DFT results

Crystal	Symmetry	Functional	Result
Ca2Ag17	R-3m	r²SCAN	ε_2^inter(0.5 eV) 78; ε_2^inter(0.75 eV) 43; ε_2^inter(1 eV) 33; ε_2^inter(1.25 eV) 13; ε_2^inter(1.5 eV) 7.1; ε_2^inter(2 eV) 3.2
titanium indium nitride Ti3InN	#221	r²SCAN	ε_2^inter(0.5 eV) 61; ε_2^inter(0.75 eV) 44; ε_2^inter(1 eV) 28; ε_2^inter(1.25 eV) 22; ε_2^inter(1.5 eV) 18; ε_2^inter(2 eV) 20
4H-Cu	#194	r²SCAN	ε_2^inter(3 eV) 6.7; ε_2^inter(5 eV) 5.9
intermetallic Ba8RhPdPt2	#65	r²SCAN	ε_2^inter(3 eV) 6.5; ε_2^inter(5 eV) 3.2
ordered Ba0.25Sr0.75Au	#229	r²SCAN	ε_2^inter(3 eV) 5.0; ε_2^inter(5 eV) 5.5
Ba4AlSb4	P42/nmc	r²SCAN+rVV10	ε_2^inter(3 eV) 6.9; ε_2^inter(5 eV) 8.3
Ca4RuIr2	C2/m	r²SCAN	ε_2^inter(3 eV) 12; ε_2^inter(5 eV) 6.4
palladium gallium selenide Pd5GaSe	#123	r²SCAN	ε_2^inter(3 eV) 11; ε_2^inter(5 eV) 5.8
intermetallic SrNiPd2Ga4	#166	r²SCAN	ε_2^inter(0.5 eV) 35; ε_2^inter(0.75 eV) 48; ε_2^inter(1 eV) 26; ε_2^inter(1.25 eV) 16; ε_2^inter(1.5 eV) 14; ε_2^inter(2 eV) 12
AsCuO6Te	#163	r²SCAN+U	ε_2^inter(3 eV) 2.0; ε_2^inter(5 eV) 1.7
intermetallic CrRhZnGa	#216	r²SCAN	ε_2^inter(0.5 eV) 23; ε_2^inter(0.75 eV) 16; ε_2^inter(1 eV) 13; ε_2^inter(1.25 eV) 13; ε_2^inter(1.5 eV) 13; ε_2^inter(2 eV) 15
titanium molybdenum gallium carbide TiMoGaC	#186	r²SCAN	ε_2^inter(0.5 eV) 6.3; ε_2^inter(0.75 eV) 33; ε_2^inter(1 eV) 40; ε_2^inter(1.25 eV) 28; ε_2^inter(1.5 eV) 21; ε_2^inter(2 eV) 17